Calculations on SrSn4Te5 (#71) with r2SCAN+rVV10 yield an elastic constant C44 of 7.3 GPa, an elastic constant C55 of 59.0 GPa and an elastic constant C66 of 14.6 GPa.
Calculations on Ca6PdZn5 (#65) with DFT (r2SCAN) yield an elastic constant C44 of 26.3 GPa, an elastic constant C55 of 26.5 GPa and an elastic constant C66 of 14.8 GPa.
Calculations on Hf3RhN (#63) with DFT (r2SCAN) yield an elastic constant C44 of 78.0 GPa, an elastic constant C55 of 116 GPa and an elastic constant C66 of 109 GPa.
With DFT (r2SCAN), we obtain for ordered Ta2.5Nb0.5Pt (#115) an elastic constant C11 of 456 GPa, an elastic constant C12 of 127 GPa, an elastic constant C13 of 127 GPa, an elastic constant C33 of 451 GPa, an elastic constant C44 of 77.6 GPa and an elastic constant C66 of 80.5 GPa.
Calculations on KEuSiS4 (P21) with DFT (r2SCAN) yield an elastic constant C46 of -0.4 GPa.
Calculations on FePd2Ag (#123) with DFT (r2SCAN) yield an elastic constant C11 of 215 GPa, an elastic constant C12 of 100 GPa, an elastic constant C13 of 136 GPa, an elastic constant C33 of 178 GPa, an elastic constant C44 of 75.3 GPa and an elastic constant C66 of 50.7 GPa.
Calculations on NiPt2Zn (#123) with DFT (r2SCAN) yield an elastic constant C11 of 294 GPa, an elastic constant C12 of 175 GPa, an elastic constant C13 of 184 GPa, an elastic constant C33 of 252 GPa, an elastic constant C44 of 103 GPa and an elastic constant C66 of 120 GPa.
Calculations on CuPdSbS3 (P212121) with DFT (r2SCAN) yield an elastic constant C44 of 19.8 GPa, an elastic constant C55 of 31.5 GPa and an elastic constant C66 of 32.3 GPa.
With DFT (r2SCAN), we obtain for BaAu (#62) an elastic constant C44 of 16.2 GPa, an elastic constant C55 of 14.2 GPa and an elastic constant C66 of 17.1 GPa.
With DFT (r2SCAN), we obtain for Mn3CAs (#63) an elastic constant C44 of 61.3 GPa, an elastic constant C55 of 84.4 GPa and an elastic constant C66 of 74.7 GPa.
Calculations on Ti3Fe2Ni (P4/mmm) with DFT (r2SCAN) yield an elastic constant C11 of 250 GPa, an elastic constant C12 of 95.7 GPa, an elastic constant C13 of 88.4 GPa, an elastic constant C33 of 257 GPa, an elastic constant C44 of 62.5 GPa and an elastic constant C66 of 58.6 GPa.
Calculations on Ni4Pt3 (I4/mmm) with DFT (r2SCAN) yield an elastic constant C11 of 376 GPa, an elastic constant C12 of 157 GPa, an elastic constant C13 of 197 GPa, an elastic constant C33 of 269 GPa, an elastic constant C44 of 130 GPa and an elastic constant C66 of 91.5 GPa.